First-principles data

| Compound | Space group | Case | Theory | Result |
|---|---|---|---|---|
| MoPt | Pmma, orthorhombic | - | revTPSS | average DOS within approximately ±0.2 eV of the Fermi level 0.710 states/eV per atom; mean Fermi velocity ⟨vF⟩ 3.753 10⁵ m/s |
| Li3GaTe4 | I-42m, tetragonal | - | MS1 | average DOS within approximately ±0.2 eV of the Fermi level 0.427 states/eV per atom |
| BaTi2N3 | Immm, orthorhombic | at the lattice parameters of CaTi2N3 | LDA | average DOS within approximately ±0.2 eV of the Fermi level 0.276 states/eV per atom |
| HfZrMoGa | P4mm, tetragonal | - | r2SCAN | average DOS within approximately ±0.2 eV of the Fermi level 0.565 states/eV per atom; mean Fermi velocity ⟨vF⟩ 4.357 10⁵ m/s; intraband plasma frequency ωp (isotropic average) 4.205 eV; intraband plasma energy for polarisation parallel to the basal plane 4.589 eV; Drude plasma frequency for light polarized along c 3.306 eV; mean ρ0 × λ over crystal directions 13.95 10⁻¹⁶ Ω m² |
| AgTaPt2 | Pmm2, orthorhombic | - | r²SCAN-L | average DOS within approximately ±0.2 eV of the Fermi level 0.579 states/eV per atom; mean Fermi velocity ⟨vF⟩ 5.212 10⁵ m/s |
| Sc2InN | R-3m, rhombohedral | - | r2SCAN | average DOS within approximately ±0.2 eV of the Fermi level 0.495 states/eV per atom; mean Fermi velocity ⟨vF⟩ 4.737 10⁵ m/s |
| Sn2Cu | C2/c | - | PBEsol | average DOS within approximately ±0.2 eV of the Fermi level 0.426 states/eV per atom; intraband plasma frequency ωp (isotropic average) 7.256 eV; mean ρ0 × λ over crystal directions 10.20 10⁻¹⁶ Ω m² |
| MoNi2Al | P4/mmm, tetragonal | - | WC | average DOS within approximately ±0.2 eV of the Fermi level 0.778 states/eV per atom; mean Fermi velocity ⟨vF⟩ 3.806 10⁵ m/s |
| Pd2Cd3 | P-3m1, trigonal | - | HISS | average DOS within approximately ±0.2 eV of the Fermi level 0.274 states/eV per atom |
| Nb2W3Mo4 | P-3m1, trigonal | - | mBEEF | average DOS within approximately ±0.2 eV of the Fermi level 0.472 states/eV per atom |
| Ta2WCo | Fm-3m, cubic | - | rSCAN | average DOS within approximately ±0.2 eV of the Fermi level 0.507 states/eV per atom; mean Fermi velocity ⟨vF⟩ 4.186 10⁵ m/s; near-EF spin polarization 58.42 %; maximum atom-resolved spin moment 1.434 μB |
| ZnPbSi4N2 | P-6m2, hexagonal | at the lattice parameters of ZnPbGe4N2 | rVV10 | average DOS within approximately ±0.2 eV of the Fermi level 0.355 states/eV per atom |